Within r²SCAN, Ba4Sr5Ir [I4/mmm] is found to have a mean Bader basin volume (Ba) of 62.1 Å³, a mean Bader basin volume (Sr) of 45.8 Å³ and a mean Bader basin volume (Ir) of 67.0 Å³. Within r²SCAN, a (1 3 0) slab of AgBO2 [Cc] (remark: may be polar) is found to have a surface energy of 0.57 J/m². Within r2SCAN with HSE06 band edges, MgNi on SiO2 (remark: a learned potential made the glass; doubtful) is found to have a hole barrier of 5.97 eV. ScTi5In6 [Immm] was studied in r²SCAN, where its plasma frequency equals 2.66 eV, its rms Fermi velocity equals 3.61 ×10⁵ m/s, its resistivity times mean free path equals 27.9 ×10⁻¹⁶ Ω m², its lowest plasma frequency equals 1.90 eV, its highest plasma frequency equals 3.21 eV and its resistivity times mean free path along best axis equals 19.0 ×10⁻¹⁶ Ω m². CaRh4Zn8 [I4/mmm] was studied in r²SCAN, where its bulk modulus equals 120 GPa. Within r²SCAN, CsTlO2 [R-3m] is found to have a gap slope with pressure of 50.7 meV/GPa, a calculated gap slope with log volume of -4.05 eV, a calculated least direct gap slope with log volume of -4.39 eV and a hydrostatic bulk modulus of 79.9 GPa. Within r²SCAN, In3Al3P2As4 [P3m1] is found to have a lowest optical phonon at the zone centre (negative if imaginary) of 33.86 cm⁻¹. Within r2SCAN with spin–orbit coupling, K2AlF5·H2O [Cmcm] is found to have a r2SCAN gap with the coupling of 7.12 eV. Sb3GaPAs3 [Cm] was studied in r²SCAN (remark: doubtful: it includes the strain energy of another functional's geometry), where its formation energy equals 0.07 eV per atom. Ba2AuZn3 [Fmmm] was studied in r²SCAN, where its formation energy equals -0.40 eV per atom. CdHg3SSe3 [Pm] was studied in HSE06, where its mean electron effective mass equals 0.04 electron masses. RuSe2 [C2/m] (+3.6% shear strain between [001] and [010]) was studied in optB88-vdW, where its energy relative to the unstrained cell equals 5.318 meV/atom and its shear stress equals 2.211 GPa.